Computed values

Q: What does r2SCAN give for the Cs-Pt compound Cs₂Pt (P6₃/mmc, no. 194)?
A: The cell volume is 228.2 Å³ and the number of atoms in the cell is 6.

Task: estimate the LDA result for D022 NbPd₃ (I4/mmm, no. 139).
Answer: cell volume (Z = 2) 117.2 Å³

Q: What does PBEsol give for scandium yttrium aluminum oxide (ScY₂AlO₆) (R3, no. 146)?
A: The cell volume (hexagonal axes) is 360.1 Å³ and the number of formula units Z is 3.

Task: estimate the r2SCAN result for strontium aluminum phosphide (Sr₃Al₅P) (P2₁/m, no. 11).
Answer: cell volume (36 atoms) 920.5 Å³

Q: What does BLYP give for monoclinic GeP (C2/m, no. 12) (remark: it relaxed far from the starting structure)?
A: The cell volume is 990.7 Å³ and the number of atoms in the cell is 24.

Task: estimate the MEAM (force field) result for Ni (Fm-3m).
Answer: cell volume 43.67 Å³ and number of atoms in the cell 4

Task: estimate the PBEsol result for Ir2BiSbSe2 (P21).
Answer: cell volume (Z = 2) 243.5 Å³

Task: estimate the HSE06 result for magnesium gold vanadium oxide (Mg₄AuV₃O₁₂) (I-42d, no. 122).
Answer: cell volume 923.2 Å³ and number of atoms in the cell 80

Task: estimate the PBEsol result for MgAs₃P (Pc, no. 7).
Answer: cell volume (10 atoms) 221.2 Å³ and volume per atom 22.12 Å³

Q: What does PBE give for La₃Ge₂N₃O₄ (I-4m2, no. 119)?
A: The cell volume (24 atoms) is 311.5 Å³.

Q: What does PBEsol give for In4Sn5 (C2/m)?
A: The cell volume (Z = 2) is 469.8 Å³.

Task: estimate the LDA result for LiTiNO (P-6m2, no. 187).
Answer: cell volume (4 atoms) 38.92 Å³